In5PSb4 (Cmmm), at p = 3 GPa | r2SCAN meta-GGA | longest distance from Sb to its first shell of neighbours 3.597 Å | change in volume -6.785 %
Ba3CaAg4 (P4/mmm) | r2SCAN meta-GGA | nearest neighbours (Ag–Ag) 3.00 Å | nearest neighbours (Ca–Ag) 3.19 Å | nearest neighbours (Ba–Ag) 3.50 Å